hexagonal Gd$_{2}$O$_{3}$ (space group P$\bar{3}$m1), -2.4% biaxial strain in the (10-10) plane by r2SCAN → max. atomic spin moment m$_{s}$ 6.905 Bohr magnetons, strain energy E$_{s}$ 7.396 meV per atom, average in-plane stress (tensile positive) -3.529 GPa
orthorhombic zinc vanadium oxide (ZnV$_{2}$O$_{6}$) (space group Amm2), neutral Zn$_{\mathrm{i}}$, 36-atom cell by EV93 → max. atomic spin moment m$_{s}$ 0.748 Bohr magnetons
tetragonal Li$_{2}$MnSiSe$_{4}$ (space group I$\bar{4}$) by r2SCANh → max. atomic spin moment m$_{s}$ 4.444 Bohr magnetons
monoclinic Cd$_{2}$MnI$_{5}$Cl (space group Cm), +1.5% uniaxial strain along [100] by rVV10 → max. atomic spin moment m$_{s}$ 4.392 Bohr magnetons, strain energy E$_{s}$ 0.776 meV per atom, σ (uniaxial, tension positive) 0.483 GPa
triclinic manganese chromium selenide (MnCr$_{2}$Se$_{4}$) (space group P$\bar{1}$) by vdW-DF2 → max. atomic spin moment m$_{s}$ 3.773 Bohr magnetons
triclinic CuMg$_{2}$As$_{2}$O$_{8}$ (space group P$\bar{1}$) by TPSSh → max. atomic spin moment m$_{s}$ 0.692 Bohr magnetons
monoclinic manganese chloride (MnCl$_{4}$) (space group P2/c) by LDA → max. atomic spin moment m$_{s}$ 2.920 Bohr magnetons
CoCrO4 (space group Cmcm), (110) surface, 13.4 Å film by r2SCAN (remark: doubtful: the cell isn't fully relaxed) → max. atomic spin moment m$_{s}$ 2.652 Bohr magnetons
cubic cesium potassium molybdenum fluoride (Cs$_{2}$KMoF$_{6}$) (space group Fm$\bar{3}$m) by r2SCAN+D3(BJ)-ATM → max. atomic spin moment m$_{s}$ 1.968 Bohr magnetons
trigonal chromium cadmium gallium fluoride (CrCdGaF$_{6}$) (space group P312) by DD-RSH-CAM → max. atomic spin moment m$_{s}$ 2.928 Bohr magnetons
trigonal VPtS$_{3}$Se (space group P3m1), spins alternating (10-10) planes by M06-SX → max. atomic spin moment m$_{s}$ 1.400 Bohr magnetons
magnesium osmium oxide (MgOsO$_{4}$), (010) surface slab, about 13 Å thick ({110} on the underlying tetragonal axes), with Se for the outermost O by r2SCAN (remark: doubtful: the result may have an error that comes from the set-up or the analysis) → max. atomic spin moment m$_{s}$ 0.893 Bohr magnetons